Calculated properties

Au<sub>2</sub>Ge<sub>2</sub>Se<sub>5</sub> (P-3m1, trigonal) by DFT-PBE => cell volume V (Z = 1) 194.1 Å³, volume per atom 21.57 Å³
Pd<sub>6</sub>Cu<sub>6</sub>In<sub>2</sub>Sn (C2/m, monoclinic) by DFT-PBEsol => cell volume V 432.1 Å³, number of formula units Z 2
BiGaO<sub>3</sub> (P4mm, tetragonal) by HSE06+D3 => unit cell volume 63.56 Å³, number of formula units Z 1
Co<sub>3</sub>PdC (Pm-3m, cubic) by N12 => conventional cell volume (5 atoms) 51.87 Å³
Ca<sub>3</sub>Mn<sub>3</sub>N<sub>5</sub> (P-1, triclinic) by DFT (r2SCAN) => volume of the conventional unit cell (Z = 2) 293.9 Å³
Ca<sub>4</sub>Ag<sub>4</sub>Bi<sub>3</sub>Sb (Pm, monoclinic) by DFT (r2SCAN) => unit cell volume 314.3 Å³, number of formula units Z 1
1T-SnS<sub>2</sub> by DFT (LDA) => unit-cell volume (Z = 1) 64.25 Å³
In<sub>3</sub>Al<sub>3</sub>N<sub>4</sub>As<sub>2</sub> (P3m1, trigonal) by MACE-MPA-0 (machine-learned potential) => cell volume 206.5 Å³, number of formula units Z 1
Hf<sub>2</sub>ZrTiO<sub>8</sub> (C222, orthorhombic) by DFT-PBE => cell volume V 327.5 Å³, number of formula units Z 2
Th<sub>2</sub>N<sub>2</sub>Te (I4/mmm, tetragonal) by DFT (r2SCAN) => cell volume (10 atoms) 221.9 Å³
MgCu<sub>3</sub>O<sub>4</sub> (Pm, monoclinic) by PET-OMat-S (machine-learned potential) => unit cell volume 93.44 Å³, number of atoms in the cell 8, volume per atom 11.68 Å³
Rh<sub>3</sub>InGa<sub>2</sub> (P4/mmm, tetragonal) by DFT (r2SCAN) => unit cell volume (6 atoms) 87.12 Å³